Calculated properties

SrSnO3 (Cmcm), Sn on Sr's site, in the growth that favours it most / r2SCAN with HSE06 band edges / formation energy with Fermi level at valence band top (charge +2): -3.89 eV / formation energy with Fermi level at valence band top (charge +1): -1.42 eV / formation energy with Fermi level at valence band top (charge 0): 0.83 eV
EuAu2Al2 (P4/nmm) / DFT-PBEsol / phonon-limited resistivity at 300 K: 29 μΩ cm
Ca4Mn3RuSi4 (P-4m2) / DFT-r2SCAN / field gradient Vzz (Ru): 2.03 ×10²¹ V/m² / field gradient's asymmetry (Ru): 0.00 / quadrupole coupling size (Ru): 22.6 MHz / highest NQR line (Ru): 6.78 MHz
SrRhAgAs (No. 129) / DFT-r2SCAN / electrons per atom (filled shells, As 4p): 3.9 / band centre from the Fermi level (filled shells, As 4p): -4.18 eV
MgHgSe2 (No. 115), F substituting for Se, under the most favorable growth conditions for the defect / r2SCAN+rVV10 with HSE06 band edges / formation energy with Fermi level in mid gap: 0.85 eV
Mg6Pd10Ag (No. 162) / DFT-r2SCAN / mean Bader basin volume (Mg): 5.4 Å³ / mean Bader basin volume (Pd): 21.6 Å³ / mean Bader basin volume (Ag): 20.7 Å³
C16H12Cl2HgN4O2 (No. 2) / r2SCAN+rVV10 / nearest neighbours (N–H): 1.04 Å / nearest neighbours (C–H): 1.08 Å / nearest neighbours (C–O): 1.25 Å / nearest neighbours (C–N): 1.30 Å / nearest neighbours (Hg–Cl): 2.37 Å
Hf2VAl3 (No. 166) / DFT-r2SCAN / volume: 17 Å³/atom